1. C20H30N2O6P2 (P-1): HSE06 hybrid DFT computed minimum direct energy gap 4.46 eV, computed SOC-corrected band gap 4.41 eV
2. P21 HfZrO4(001) [ferroelectric hafnia (100)] on a R-3m Bi2Te2S(0001) substrate: r2SCAN+rVV10 work of separation 0.318 J/m^2, shortest nearest-neighbor distance across the interface 3.17 Å, dipole potential step across the interface 0.306 eV
3. AuBa2Zn7 (P-4m2, No. 115): r2SCAN meta-GGA ε″ (interband, 0.5 eV) 83, ε″ (interband, 0.75 eV) 53, ε″ (interband, 1 eV) 35, ε″ (interband, 1.25 eV) 28, ε″ (interband, 1.5 eV) 25, ε″ (interband, 2 eV) 16
4. P63mc BeO(11-20) on a P42/mnm MgF2(100) substrate: r2SCAN+rVV10 work of separation 1.14 J/m^2, shortest nearest-neighbor distance across the interface 1.62 Å, dipole potential step across the interface -0.531 eV
5. Cu3LaSi2 (C2/m, No. 12): r2SCAN meta-GGA C46 2.0 GPa
6. CoLa6Mg2N (I4/m, No. 87): r2SCAN meta-GGA unscreened free-electron (Drude) plasma energy 2.15 eV, minimum principal-axis bare plasma energy ħω_p,min 1.84 eV, lowest plasmon energy ħω_pl 10.65 eV, plasmonic quality factor −ε1/ε2 at 633 nm 0.11, fraction of incident sunlight absorbed by an opaque specimen 43 %, T_vis of a 10 nm film 30 %
7. red copper oxide(201) (C2/m, No. 12): r2SCAN+U (remark: perhaps lowered by a distortion) surface energy σ 0.76 J/m^2
8. CoGaIrV (F-43m, No. 216): r2SCAN meta-GGA electronic density of states N(EF) with SO coupling 0.16 per eV per atom
9. Cd2HgMgTe4 (R3m, No. 160), on the lattice of MgHgZn2Te4: HSE06 hybrid DFT effective mass of electrons 0.10 m_0
10. Li2AgIrCl6 (P-3m1): DFT (PBEsol) formation energy from the elements -0.95 eV atom⁻¹
11. BiAgSeTe (R-3m): MACE-MPA-0+D3(BJ) (machine-learned potential) formation energy from the elements -0.21 eV atom⁻¹
12. 36H-carborundum (P3m1, No. 156), +0.5% biaxial strain in the (0001) plane: DFT (PBEsol) strain along the (0001) plane normal -0.106 %
13. GeS2Sn (Pmc21, No. 26), at 600 K: r2SCAN+rVV10 phonon thermal conductivity along the a axis 2.2 W/m·K, κ_lat (b axis) 0.91 W/m·K, LTC along the c-axis 0.74 W/m·K
14. Ti2SbBi (R-3m): DFT (PBEsol) Debye temperature derived from elastic moduli 260.9 K
15. CuGd3O6 (R-3, No. 148): r2SCAN+U+rVV10 (remark: the magnetic order is undecided) largest atomic magnetic moment 6.82 μ_B, μ0M 1.61 T, lowest energy among non-FM spin configurations, referenced to FM -13 meV per magnetic atom
16. PmRb2SmTe4 (P2/m, No. 10): r2SCAN+rVV10 (remark: 4f levels left out) computed minimum direct energy gap 1.53 eV, computed SOC-corrected band gap 1.23 eV, computed min. direct gap (incl. SOC) 1.23 eV
17. In3Te4 (R-3m, No. 166), -3% uniaxial strain along [0001]: HSE06+D3(BJ) computed Eg 0.00 eV
18. AgBr6LiOs (P-31c, No. 163): r2SCAN+rVV10 energy above the convex hull 22 meV/atom, atomisation energy per atom 3.06 eV atom⁻¹, calculated density 5.73 g/cc, energy of formation including the spin-orbit interaction -0.589 eV atom⁻¹
19. InAs–In0.75Al0.0625Ga0.1875As heterointerface, pseudomorphic on In0.75Al0.25As(001): HSE06 with spin–orbit coupling conduction-band offset (In0.75Al0.0625Ga0.1875As minus InAs) 0.112 eV, valence-band offset (InAs minus In0.75Al0.0625Ga0.1875As) 0.0970 eV, computed energy gap of InAs 0.316 eV, computed energy gap of In0.75Al0.0625Ga0.1875As 0.525 eV
20. Al3GaSc12 (P4/mmm, No. 123): r2SCAN meta-GGA electron population outside the atomic regions per formula unit 1.62
21. Ir3Si4 (Pnma, No. 62): r2SCAN meta-GGA average vibrational frequency of the iridium atoms 139 cm^-1, average vibrational frequency of the silicon atoms 346 cm^-1
22. MoZr3 (P4/mmm, No. 123): r2SCAN meta-GGA volume 20.9 Å^3/atom
23. BaTaN2 (P4/nmm): r2SCAN meta-GGA calculated density 8.34 g/cc, energy relative to the most stable decomposition products 151 meV/atom, atomisation energy per atom 6.07 eV atom⁻¹, D(EF) 0.45 per eV per atom
24. Al5Fe4Ni(110) (P4/mmm, No. 123), 4.0 Å film: EAM (force field) surface energy σ 1.21 J/m^2
25. Be12Fe (I4/mmm, No. 139): r2SCAN meta-GGA C11 338 GPa, C12 3.0 GPa, C13 22.6 GPa, C33 309 GPa, C44 108 GPa, C66 113 GPa
26. As2CaGa2 (R-3m, No. 166): HSE06 with spin–orbit coupling intrinsic carrier density at 300 K 2.5e+15 per cm³, intrinsic carrier density at 600 K 3.1e+17 per cm³, intrinsic carrier density at 900 K 2.3e+18 per cm³
27. P-3m1 La2O3(01-11) on a P63/mmc YCuO2(10-10) substrate: r2SCAN+rVV10 work of separation 1.09 J/m^2, shortest nearest-neighbor distance across the interface 2.21 Å, dipole potential step across the interface -0.60 eV
28. eta-Hf3N2 (R-3m): r2SCAN meta-GGA ε″ (interband, 3 eV) 9.1, ε″ (interband, 5 eV) 4.9
29. Fe2LiN3Sr2 (C2/c, No. 15), Fe(Sr)^{0}, 32-atom cell, from the pure elements: vdW-DF (remark: doubtful: it includes the strain energy of another functional's geometry) defect formation energy 3.80 eV
30. Al4CoIrNi2 (Pmm2, No. 25): DFT (PBEsol) computed Eg 0.00 eV
31. lithium magnesium orthophosphate (Cmcm, No. 63): r2SCAN meta-GGA calculated density 3.10 g/cc, atomisation energy per atom 5.34 eV atom⁻¹
32. I4/mmm MoSi2(101) on a 6H SiC(10-10) substrate: r2SCAN+rVV10 (remark: this method failed a lab check: work of separation) work of separation 3.17 J/m^2